DFT (r2SCAN) run on Au2AgIn [Pmmn] finished: elastic constant (C11) = 160 GPa, elastic constant (C12) = 103 GPa, elastic constant (C13) = 95.2 GPa, elastic constant (C22) = 111 GPa, elastic constant (C23) = 109 GPa, elastic constant (C33) = 145 GPa
DFT (r2SCAN) run on SrAgAu [C2/m] finished: elastic constant (C46) = 2.6 GPa